Compound	Space group	Theory	Remark	Net moment [μB per formula unit]
PaNp2S6	Immm, No. 71	r2SCAN	-	7.00
CuCdAlS3	Cm, No. 8	HSE06	-	0.00
Sc2Ir5B3	P4/mbm	PBE	-	0.00
RbVCl3	P63/mmc	HSE06	-	0.00
Na2Yb(CO3)2F	C2/c, No. 15	r2SCAN	-	1.00
lammerite (Cu3(AsO4)2)	P21/c, No. 14	r2SCAN+U	-	0.00
AgCo4MnSe8	F-43m, No. 216	r2SCAN-L	another spin order may be lower	4.00
NaSb2	C2/m, No. 12	HSE06	-	0.00
Eu3NpO7	P-1, No. 2	r2SCAN	-	19.00
Y8CoNi8Bi7	F-43m, No. 216	r2SCAN	-	0.00
RbGdIn8Ga2Te12	C2, No. 5	r2SCAN+rVV10	the magnetic order is undecided	7.00
Ni4ZnAl3	Pmmm, No. 47	r2SCAN	-	0.00
Sr2HfS4	Pbam, No. 55	r2SCAN	-	0.00
BaCdMnZn2As2O2	I4mm, No. 107	PBEsol	another spin order may be lower	4.56
Sc12Ti12Ta8C31	Pm-3m, No. 221	r2SCAN	the magnetic order is undecided	0.97
Rh2Ir7C	P-3m1, No. 164	r2SCAN	-	0.00
ZnAl2GeN4	Cmc21, No. 36	r2SCAN	-	0.00
Lu6WO12	R-3	HSE06	-	0.00
Na2CoSe2O8	C2/c, No. 15	PBE+U	-	0.00
MoRu	Pm-3m, No. 221	v2-sregTM	doubtful; another spin order may be lower	0.97
ZrWAl6	P4/mmm, No. 123	r2SCAN	-	0.00
Rb3CeBi2Te6	C2/m, No. 12	r2SCAN+rVV10	-	0.00
Cu2Ge2Te3	P-1, No. 2	r2SCAN+rVV10	-	0.00
Rb2CuInCl6	I4/mmm, No. 139	r2SCAN+rVV10	-	0.00
Rb2PbCl6	Fm-3m, No. 225	r2SCAN+rVV10	-	0.00
AgVCl3	P63/mmc, No. 194	r2SCAN+U+rVV10	-	0.00
AsVSe4	P-6m2, No. 187	LDA	another spin order may be lower	0.79
Sr2SnO4	P42/ncm, No. 138	HSE06	-	0.00
KGeIF2	P21/m	r2SCAN	-	0.00
Li3PoF	Pm-3m, No. 221	HSE06	-	0.00
MnCd3O4	Pmmm, No. 47	AM05	not the ground state	4.91
Pt2Sn3Sb3	R-3	r2SCAN	-	0.00